Calculated properties

formula, space group, case, method, remark, result, measured
Sr3Ac2UN6, C2/m, -, r²SCAN, -, hull distance 0.0 meV atom⁻¹; cohesive energy 5.18 eV atom⁻¹; density ρ 7.71 g/cm^3; SOC-corrected formation energy -1.311 eV atom⁻¹, -
B2CS, I-42d, -, r2SCAN with spin–orbit coupling, -, number density of carriers of each sign without doping at 900 K 3.5e+15 cm⁻³, -
CoAl5, I4/mcm, -, r²SCAN, -, PDOS(EF) of cobalt 3d orbitals per eV per atom of Co 0.26; PDOS(EF) of aluminum 3p orbitals per eV per atom of Al 0.17, -
RbK2H2F, I4/mmm, +1.5% biaxial strain in the (001) plane, GGA-PBEsol, -, volume per atom 22.4 Å^3/atom, -
PbHg5S4Se2, P3m1, cell parameters taken from PbCd5S4Se2, PBE0, doubtful, calculated bandgap energy 1.05 eV, -
ordered Mg0.25Cd0.5Zn0.25S, Pm, -, r²SCAN, -, calculated Eg (direct) 2.223 eV, -
β-Sr2SiO4, P21/c, interstitial Sr, HSE06, further charges may be stable, (+/2+) CTL above the VBM 5.29 eV; (+/2+) CTL below the CBM 1.04 eV; (0/+) CTL above the VBM 5.71 eV; donor ionization energy (0/+) 0.63 eV, -
minrecordite (CaZn(CO3)2), -, "Li substituting for Zn (Li_Zn), in the growth regime where the defect forms most readily", r2SCAN with HSE06 band edges, further charges may be stable, formation energy at the VBM for charge state 0 1.18 eV; formation energy at the VBM for charge state -1 2.63 eV, -
Mn2Fe3Ti(PO4)6, P1, -, r2SCAN+U shifted to the HSE06 gap, -, long-wavelength refractive index 1.95; ε∞ 3.82; n at 589 nm 2.10; birefringence in the long-wavelength limit 0.223; optical birefringence at 589 nm 0.455; lowest photon energy with direct absorption coefficient α_dir ≥ 1 μm⁻¹ 1.23 eV, -
BPSe4, I-4, -, r2SCAN with spin–orbit coupling, -, 900 K conductivity-to-relaxation-time ratio (undoped) 0.00057 ×10¹⁸ per Ω m s, -
pseudocubic Si3P4, P-43m, "O on P's site, in the growth that favours it most", r2SCAN with HSE06 band edges, -, defect formation energy E^f for a mid-gap Fermi level 2.38 eV, -
CdAlAsSe, R3m, O on As's site, r2SCAN+rVV10 with HSE06 band edges, -, "E_ZPL (electron capture, initial charge 0) 1.09 eV; lattice relaxation energy for electron capture by the 0 charge state 0.73 eV; average phonon energy ⟨ħω⟩ for electron trapping at a defect of charge 0 27 meV; lower-bound estimate of the Huang–Rhys parameter S for electron trapping in charge state 0 27.3; classical electron capture barrier ΔEb (initial charge 0) 0.05 eV", -
alpha-Al2O3, R-3c, C substituting for Al paired with a native O interstitial (C_Al–O_i), HSE06, some electrons of C_Al–O_i(-5) may be the host's own; C_Al–O_i(-5) may not be converged, (5-/3-) CTL above the VBM 7.39 eV; (5-/3-) CTL below the CBM 0.71 eV, -
In(NO3)3, Cc, -, r²SCAN, -, hull distance 0.0 meV atom⁻¹; cohesive energy 3.79 eV atom⁻¹; density ρ 2.55 g/cm^3, -
BiSbS3, Pnma, -, r2SCAN+rVV10, -, rigidity modulus 19.3 GPa; Young's modulus 48.7 GPa; Poisson ratio 0.26; density ρ 5.72 g/cm^3; K 31.6 GPa; elastic anisotropy (universal index) 1.6, -
Sc2Al2Ge2C, I4/mmm, -, r²SCAN, -, magnitude of the Al quadrupole coupling constant 15.6 MHz; highest zero-field quadrupole resonance frequency of the Al nuclei 4.47 MHz; Vzz at the Ge nucleus 1.56 ×10²¹ V/m²; EFG asymmetry parameter η at the Ge site 0.00; magnitude of the Ge quadrupole coupling constant 7.38 MHz; highest zero-field quadrupole resonance frequency of the Ge nuclei 1.23 MHz, -
AlNbVO6, P42nm, -, r2SCAN+U, has imaginary modes; without LO-TO splitting, highest Γ-point phonon frequency 849 cm^-1, -
CrTa2Se2S4(0001), R3m, "top layer S, then Ta, S and S", r2SCAN+rVV10, -, vacuum work function 5.98 eV, -
TiCo2PtSi5, P3m1, -, PET-OMat-S (machine-learned potential), -, volume per atom 14.4 Å^3/atom, -
Ce5Si3, I4/mcm, -, r²SCAN, -, density ρ 6.52 g/cm^3, density = 6.079 g/cm³ (X-ray)
Ba2Sb2Te, I4/mmm, -, r2SCAN+rVV10, -, Vzz at the Ba nucleus 1.79 ×10²¹ V/m²; EFG asymmetry parameter η at the Ba site 0.00; magnitude of the Ba quadrupole coupling constant 10.2 MHz; highest zero-field quadrupole resonance frequency of the Ba nuclei 5.12 MHz; Vzz at the Sb nucleus -51.0 ×10²¹ V/m²; EFG asymmetry parameter η at the Sb site 0.00, -
LuAg(CO3)2, C2/c, -, r²SCAN, -, n(C 2p) per atom summed over filled states 1.4; band center ε_2p − E_VBM of occupied C states -6.74 eV; n(O 2p) per atom summed over filled states 4.7; band center ε_2p − E_VBM of occupied O states -3.93 eV, -
ordered Hf0.5Ti0.5O2, I41/a, -, r²SCAN, -, electron density-of-states effective mass 9.3 m0; conduction band effective density of states Nc at 300 K 7.1e+20 cm⁻³; E_CB2 − E_CB1 0.00 eV; hole eff. mass 2.3 m0; mh* (DOS) 3.4 m0; effective DOS Nv (T = 300 K) 1.6e+20 cm⁻³, -
hibonite (CaAl12O19), -, "Ca 2p core level, reference: calcium, in space group 225", r²SCAN, -, electron binding energy with the valence band edge Ev taken as zero 345.42 eV; BE shift -0.78 eV; initial-state contribution to the core-level shift -3.42 eV; screening contribution to the core-level shift 2.64 eV, -
Zr2Fe3Ni, P63/mmc, -, r²SCAN, -, rigidity modulus 69 GPa; Young's modulus 178 GPa, -
a-Ge0.24As0.39Se0.37, -, -, r2SCAN+rVV10, a learned potential made the glass, average Born effective charge of As 0.21 e; average Born effective charge of Ge 1.99 e; average Born effective charge of Se -1.52 e, -
Tl2GeIBrCl2, I4mm, -, r2SCAN+rVV10, -, magnitude of the I quadrupole coupling constant 237 MHz; highest zero-field quadrupole resonance frequency of the I nuclei 71.2 MHz; Vzz at the Br nucleus 19.3 ×10²¹ V/m²; EFG asymmetry parameter η at the Br site 0.00; magnitude of the Br quadrupole coupling constant 144 MHz; highest zero-field quadrupole resonance frequency of the Br nuclei 72.0 MHz, -
pseudowollastonite (CaSiO3), C2/c, -, r²SCAN, -, rigidity modulus 51.2 GPa; Young's modulus 129 GPa; Poisson ratio 0.26; density ρ 2.92 g/cm^3; K 87.3 GPa; elastic anisotropy (universal index) 0.45, "CaSiO3 (cubic perovskite, Pm-3m): bulk modulus = 236 GPa (300 K, isothermal, third-order Birch-Murnaghan fit, P-V equation of state); CaSiO3 (wollastonite, P-1): density = 2.8 g/cm³ (specific gravity of mineral)"
Cs2MgHgI6, P1, -, r2SCAN+rVV10, -, enthalpy of formation -1.18 eV atom⁻¹, -
Ba2Pt, Fm-3m, -, r²SCAN, -, mean Bader effective charge QB of Ba 1.03 e; mean Bader effective charge QB of Pt -2.06 e, -
ZrTiSbAs, P-3m1, -, r²SCAN, -, plasma frequency 2.28 eV; root mean square (RMS) electron velocity on the Fermi surface 3.35 ×10⁵ m/s; ρ0λ product 34.3 ×10⁻¹⁶ Ω m²; minimum plasma frequency 1.90 eV; maximum Drude plasma frequency 2.45 eV; ρλ product along the best axis 29.7 ×10⁻¹⁶ Ω m², -
BaGd2Se4, Pnma, at 600 kelvin, r2SCAN+rVV10, -, median group speed of heat-carrying modes in the direction of poorest heat conduction 1.2 km s⁻¹; τ_median of heat carriers along the axis of smallest κ 8.3 ps, -